Computed values

- KCrThS4 in I4mm: r²SCAN+rVV10 formation enthalpy -1.59 eV/atom